DFT results

HSE06 gives a defect pair of a tungsten-for-hafnium substitution and an aluminum-for-hafnium substitution in ordered Hf0.5Zr0.5O2 (space group Pc, monoclinic) (alloy with ordered site occupancy) a metastable trap level E_t − E_v (−2/−3) of 5.16 eV and a metastable trap depth E_c − E_t (−2/−3) of 0.43 eV.
r²SCAN+rVV10 gives magnesium thiochromite (space group P-3m1, trigonal) a magnetic moment per atom of 0.86 μB/atom.
r²SCAN+U+rVV10 gives CoMgRbCl5 (space group C2/c, monoclinic) a magnetic moment per atom of 0.00 μB/atom.
r²SCAN+rVV10 gives AgIn3As2Te2 (space group C2) a calculated minimum direct band gap of 0.22 eV.
HSE06 gives YLaCd4 (space group F-43m, cubic) a near-Fermi-level density of states (DOS, window half-width ≈ 0.2 eV) of 0.598 states/eV per atom, a Hill-averaged shear modulus G_H of 29.21 GPa, a VRH-averaged elastic modulus E of 74.70 GPa, a stiffness matrix element C11 of 89.41 GPa, a stiffness matrix element C12 of 39.74 GPa and a stiffness matrix element C44 of 32.55 GPa.
r²SCAN + spin-orbit coupling gives CoTaTi4 (space group Cmmm, orthorhombic) a Co orbital magnetic moment (spin quantization axis along b) of 0.082 μB and a m_orb(Co) for M ∥ a of 0.039 μB.
r²SCAN gives RuSr2SbO6 (space group P21/c, monoclinic) a splitting between the top valence band and the next same-spin band of 0.00 eV.
r²SCAN+rVV10 predicts that NpMnNa2Te4 (space group P2/m, monoclinic) has a worst-axis ρ_0λ of 163 ×10⁻¹⁶ Ω m² and a transport spin polarization P_t of 100 %.